* tetragonal Cu2SrSb2 in P4/nmm, #129, Sr 3d core level, reference: strontium, in space group 225: r2SCAN BE relative to EF 133.62 eV, ΔBE -0.58 eV, initial-state contribution to the core-level shift -0.94 eV, final-state contribution to the core-level shift 0.36 eV
* tetragonal MnCuSr2O3S in P4/nmm, #129, Sr 3d core level, reference: strontium, in space group 225: r2SCAN BE relative to EF 132.46 eV, ΔBE -1.74 eV, initial-state contribution to the core-level shift -2.79 eV, final-state contribution to the core-level shift 1.05 eV
* rhombohedral Al7Au3Lu in R-3c, #167, Au 4f7/2 core level: HSE06 BE relative to EF 84.72 eV
* L12-ordered Au3Cu, Cu 2p core level, reference: copper, in space group 225: r2SCAN BE relative to EF 932.27 eV, ΔBE -0.43 eV, initial-state contribution to the core-level shift -0.90 eV, final-state contribution to the core-level shift 0.47 eV
* tetragonal InCs9O4 in I4/mcm, #140, O 1s core level, reference: IrO2, in space group 136: r2SCAN BE relative to EF 528.97 eV, ΔBE -1.03 eV, initial-state contribution to the core-level shift -1.65 eV, final-state contribution to the core-level shift 0.62 eV
* hexagonal Ru2B3 in P6_3/mmc, #194, B 1s core level, reference: ZrB2, in space group 191: r2SCAN BE relative to EF 188.25 eV, ΔBE 0.35 eV, initial-state contribution to the core-level shift 0.57 eV, final-state contribution to the core-level shift -0.21 eV
* tetragonal Fe8As in I4/mmm, #139, As 3d core level, reference: arsenic, in space group 166: r2SCAN BE relative to EF 41.38 eV, ΔBE -0.32 eV, initial-state contribution to the core-level shift -0.10 eV, final-state contribution to the core-level shift -0.22 eV
* orthorhombic FeB4, B 1s core level, reference: ZrB2, in space group 191: r2SCAN BE relative to EF 188.35 eV, ΔBE 0.45 eV, initial-state contribution to the core-level shift 0.68 eV, final-state contribution to the core-level shift -0.23 eV